amorphous Si–Zr–O–N (33.5 at.% Si, 4.6 at.% Zr, 33.4 at.% O and 28.5 at.% N); r2SCAN+rVV10 (remark: a learned potential made the glass); Cahill minimum lattice thermal conductivity at 300 K 1.3 W/(m·K); high-temperature amorphous limit of thermal conductivity (Cahill–Pohl) 1.7 W/(m·K); longitudinal wave velocity 7.70 km/s; shear wave velocity 4.39 km/s
amorphous Hf–Al–O–N (23.5 at.% Hf, 17.7 at.% Al, 29.4 at.% O and 29.4 at.% N); r2SCAN+rVV10 (remark: a learned potential made the glass); Cahill minimum lattice thermal conductivity at 300 K 1.0 W/(m·K); high-temperature amorphous limit of thermal conductivity (Cahill–Pohl) 1.2 W/(m·K); longitudinal wave velocity 5.38 km/s; shear wave velocity 2.88 km/s
amorphous Zn–Ge–W–O (23.1 at.% Zn, 7.7 at.% Ge, 7.7 at.% W and 61.5 at.% O); r2SCAN+rVV10 (remark: a learned potential made the glass); Cahill minimum lattice thermal conductivity at 300 K 0.77 W/(m·K); high-temperature amorphous limit of thermal conductivity (Cahill–Pohl) 0.83 W/(m·K); longitudinal wave velocity 4.02 km/s; shear wave velocity 2.12 km/s
amorphous B–Na–O (31.8 at.% B, 13.6 at.% Na and 54.5 at.% O); r2SCAN+rVV10 (remark: a learned potential made the glass); Cahill minimum lattice thermal conductivity at 300 K 1.0 W/(m·K); high-temperature amorphous limit of thermal conductivity (Cahill–Pohl) 1.1 W/(m·K); longitudinal wave velocity 4.84 km/s; shear wave velocity 2.65 km/s
amorphous Hf–Ta–Si–O (27.9 at.% Hf, 3 at.% Ta, 2 at.% Si and 67.2 at.% O); r2SCAN+rVV10 (remark: a learned potential made the glass); Cahill minimum lattice thermal conductivity at 300 K 0.91 W/(m·K); high-temperature amorphous limit of thermal conductivity (Cahill–Pohl) 1.0 W/(m·K); longitudinal wave velocity 4.68 km/s; shear wave velocity 2.48 km/s
amorphous Ga–Zn–Mg–O (27.2 at.% Ga, 13.8 at.% Zn, 2.2 at.% Mg and 56.8 at.% O); r2SCAN+rVV10 (remark: a learned potential made the glass); Cahill minimum lattice thermal conductivity at 300 K 0.99 W/(m·K); high-temperature amorphous limit of thermal conductivity (Cahill–Pohl) 1.1 W/(m·K); longitudinal wave velocity 5.17 km/s; shear wave velocity 2.75 km/s
amorphous Si–La–O (30.8 at.% Si, 3 at.% La and 66.2 at.% O); r2SCAN+rVV10 (remark: a learned potential made the glass; the cells have voids); Cahill minimum lattice thermal conductivity at 300 K 0.98 W/(m·K); high-temperature amorphous limit of thermal conductivity (Cahill–Pohl) 1.1 W/(m·K); longitudinal wave velocity 5.43 km/s; shear wave velocity 3.25 km/s
amorphous Zn–Ge–Ga–O (28.3 at.% Zn, 10.9 at.% Ge, 4.3 at.% Ga and 56.5 at.% O); r2SCAN+rVV10 (remark: a learned potential made the glass); Cahill minimum lattice thermal conductivity at 300 K 0.92 W/(m·K); high-temperature amorphous limit of thermal conductivity (Cahill–Pohl) 1.0 W/(m·K); longitudinal wave velocity 4.95 km/s; shear wave velocity 2.45 km/s